Simulation summary

At the r²SCAN+rVV10 level, BaSc2Se4 (Pnma) shows a cell volume (28 atoms) of 718.5 Å³. According to AM05, monoclinic TaNb3N4 (C2) has a unit cell volume of 170.7 Å³ and a number of formula units Z of 2. At the hybrid DFT (HSE06) level, rhombohedral CsScSSe (R3m) shows a volume of the conventional unit cell (hexagonal axes) of 330.0 Å³ and a number of atoms in the cell of 12. At the PBEsol+D3 level, tetragonal Rb3KS2 (P-4m2) shows a unit cell volume of 214.0 Å³ and a number of formula units Z of 1. At the r²SCANh level, trigonal Cs8PtSn7I8O48 (P312) shows a unit cell volume of 1310 Å³ and a number of formula units Z of 1. According to r²SCANh, orthorhombic In2SiO5 (Pnnm) has a conventional cell volume (Z = 4) of 454.1 Å³ and a volume per atom of 14.19 Å³. According to DFT-PBEsol, tetragonal Au2BrCl (I4_1md) has a unit cell volume of 419.1 Å³, a number of atoms in the cell of 16 and a volume per atom of 26.19 Å³. According to DFT (r2SCAN), YRhSi (Pnma) has a volume of the unit cell (12 atoms) of 215.8 Å³. According to PET-MAD-S 1.6 (machine-learned potential), kesterite Cu2HgSnSe4 has a cell volume V of 395.8 Å³ and a number of atoms in the cell of 16. At the DFT (r2SCAN) level, tetragonal Nb4FeSi (P4/mcc) shows a unit-cell volume (12 atoms) of 194.2 Å³. At the DFT-PBEsol level, monoclinic In2GeSiO7 (Cm) shows a cell volume of 274.5 Å³ and a number of formula units Z of 2. According to DFT-PBEsol, monoclinic Ga2Se3 has a conventional cell volume (Z = 4) of 488.8 Å³. At the DFT (r2SCAN) level, GdAuGa (Pnma) shows a unit-cell volume (12 atoms) of 252.1 Å³. According to r²SCAN+rVV10, orthorhombic Pb27CrSn8Te36 (Amm2) has a volume of the unit cell of 4820 Å³ and a number of atoms in the cell of 144. At the r²SCAN+rVV10 level, trigonal Al2Bi2Se5 (P-3m1) shows a volume of the conventional unit cell of 220.9 Å³, a number of formula units Z of 1 and a volume per atom of 24.54 Å³. At the r²SCAN+rVV10 level, hexagonal Tl2O (P6_3mc) shows a conventional cell volume (Z = 2) of 135.5 Å³. At the DFT (r2SCAN) level, orthorhombic Rb2CuTaS4 (Fddd) shows a cell volume (Z = 8) of 1828 Å³ and a volume per atom of 28.57 Å³. At the HSEsol level, SrH2 (P6/mmm) shows a cell volume of 36.99 Å³ and a number of atoms in the cell of 3. At the DFT (r2SCAN) level, Ca5Mg4In (P4/mmm) shows a conventional cell volume (10 atoms) of 306.1 Å³. According to r²SCAN+rVV10, monoclinic GeTa2O6 (Cc) has a unit cell volume of 449.6 Å³ and a number of atoms in the cell of 36. According to PET-MAD-S 1.6 (machine-learned potential), rhombohedral InAl4P2As3 (R3m) has a unit cell volume (hexagonal axes, 30 atoms) of 688.8 Å³ and a volume per atom of 22.96 Å³. According to DFT (r2SCAN), triclinic La3CI6 (P-1) has a volume of the conventional unit cell (Z = 2) of 948.8 Å³. According to MACE-MPA-0 (machine-learned potential), monoclinic HfV2O6 (C2/m) has a cell volume V of 256.8 Å³ and a number of formula units Z of 2. According to PET-OMat-S (machine-learned potential), tetragonal Ti2Ru2In (P4/mbm) has a unit-cell volume (Z = 2) of 165.8 Å³.